[DFT-r2SCAN] monoclinic RhCu₅ (No. 12): Re εr at 633 nm wavelength = -10, imaginary part of the dielectric constant at a wavelength of 633 nm = 22
[DFT-r2SCAN] tetragonal Ti₃PtO (No. 140): Re εr at 633 nm wavelength = -2.0, imaginary part of the dielectric constant at a wavelength of 633 nm = 17
[DFT-r2SCAN] Sr2Au6Sn3 (P-62m): Re εr at 633 nm wavelength = -6.8, imaginary part of the dielectric constant at a wavelength of 633 nm = 18
[DFT-r2SCAN] orthorhombic Y₃Pd₂Ga₇ (No. 65): Re εr at 633 nm wavelength = -8.3, imaginary part of the dielectric constant at a wavelength of 633 nm = 20
[DFT-r2SCAN] cubic Y₂RuPd (No. 225): Re εr at 633 nm wavelength = -5.9, imaginary part of the dielectric constant at a wavelength of 633 nm = 12
[DFT-r2SCAN] tetragonal YAl₁₁ (No. 141): Re εr at 633 nm wavelength = -44, imaginary part of the dielectric constant at a wavelength of 633 nm = 27
[r2SCAN+rVV10] orthorhombic Y₅BiTe₄ (No. 71): Re εr at 633 nm wavelength = 2.0, imaginary part of the dielectric constant at a wavelength of 633 nm = 3.3
[DFT-r2SCAN] orthorhombic La₂Pd₂Sn (No. 71): Re εr at 633 nm wavelength = 0.37, imaginary part of the dielectric constant at a wavelength of 633 nm = 19
[DFT-r2SCAN] tetragonal CrNi₉In₂ (No. 123): Re εr at 633 nm wavelength = -16, imaginary part of the dielectric constant at a wavelength of 633 nm = 25
[DFT-r2SCAN] BaPt2ZnAl (I-4m2): Re εr at 633 nm wavelength = -9.1, imaginary part of the dielectric constant at a wavelength of 633 nm = 13
[DFT-r2SCAN] RhGa6 (C2/c): Re εr at 633 nm wavelength = -11, imaginary part of the dielectric constant at a wavelength of 633 nm = 36
[DFT-r2SCAN] Sc3AsTe2 (C2/m): Re εr at 633 nm wavelength = 5.1, imaginary part of the dielectric constant at a wavelength of 633 nm = 5.7
[DFT-r2SCAN] monoclinic ordered IrSn₀.₇₅Si₀.₂₅ (No. 6): Re εr at 633 nm wavelength = -2.4, imaginary part of the dielectric constant at a wavelength of 633 nm = 17
[DFT-r2SCAN] tetragonal Sr₂Cu₄Ge₃Si (No. 115): Re εr at 633 nm wavelength = -8.8, imaginary part of the dielectric constant at a wavelength of 633 nm = 8.7
[DFT-r2SCAN] orthorhombic Ti₂Pd₅Pt (No. 55): Re εr at 633 nm wavelength = 7.2, imaginary part of the dielectric constant at a wavelength of 633 nm = 55
[DFT-r2SCAN] monoclinic PdAuZn₄ (No. 12): Re εr at 633 nm wavelength = -14, imaginary part of the dielectric constant at a wavelength of 633 nm = 12
[DFT-r2SCAN] Sr5Pt2Zn5 (C2/m): Re εr at 633 nm wavelength = -7.6, imaginary part of the dielectric constant at a wavelength of 633 nm = 9.4
[DFT-r2SCAN] tetragonal LaMgSn₂ (No. 121): Re εr at 633 nm wavelength = 1.1, imaginary part of the dielectric constant at a wavelength of 633 nm = 31
[DFT-r2SCAN] tetragonal Sr₂Rh₆As₅ (No. 139): Re εr at 633 nm wavelength = 1.7, imaginary part of the dielectric constant at a wavelength of 633 nm = 16
[DFT-r2SCAN] tetragonal MgHfZrCu (No. 99): Re εr at 633 nm wavelength = -4.4, imaginary part of the dielectric constant at a wavelength of 633 nm = 26
[DFT-r2SCAN] monoclinic Mg₃Pt₂ (No. 12): Re εr at 633 nm wavelength = -14, imaginary part of the dielectric constant at a wavelength of 633 nm = 13
[DFT-r2SCAN] Sr2BiZrO6 (P21/c): Re εr at 633 nm wavelength = 5.5, imaginary part of the dielectric constant at a wavelength of 633 nm = 0.12
[DFT-r2SCAN] hexagonal Nb₂Fe₃Ga (No. 194): Re εr at 633 nm wavelength = 0.31, imaginary part of the dielectric constant at a wavelength of 633 nm = 26
[DFT-r2SCAN] monoclinic Ca₂LaNi₂ (No. 15): Re εr at 633 nm wavelength = -4.4, imaginary part of the dielectric constant at a wavelength of 633 nm = 16
[DFT-r2SCAN] tetragonal PdCuAu₆ (No. 123): Re εr at 633 nm wavelength = -7.8, imaginary part of the dielectric constant at a wavelength of 633 nm = 9.9
[DFT-r2SCAN] orthorhombic TiCu₆Be₆ (No. 71): Re εr at 633 nm wavelength = -10, imaginary part of the dielectric constant at a wavelength of 633 nm = 19
[r2SCAN+rVV10] monoclinic La₄RuSe₂S (No. 10): Re εr at 633 nm wavelength = 6.7, imaginary part of the dielectric constant at a wavelength of 633 nm = 7.9
[DFT-r2SCAN] orthorhombic La₃Y (No. 65): Re εr at 633 nm wavelength = -14, imaginary part of the dielectric constant at a wavelength of 633 nm = 22
[r2SCAN+rVV10] LaGaP (C2/m): Re εr at 633 nm wavelength = 2.4, imaginary part of the dielectric constant at a wavelength of 633 nm = 5.3
[r2SCAN+rVV10] GeIrTe4 (C2/m): Re εr at 633 nm wavelength = 0.90, imaginary part of the dielectric constant at a wavelength of 633 nm = 24
[DFT-r2SCAN] tetragonal Ti₂VPt (No. 131): Re εr at 633 nm wavelength = -12, imaginary part of the dielectric constant at a wavelength of 633 nm = 28
[DFT-r2SCAN] MgHf2Au2 (P4/mbm): Re εr at 633 nm wavelength = -3.6, imaginary part of the dielectric constant at a wavelength of 633 nm = 22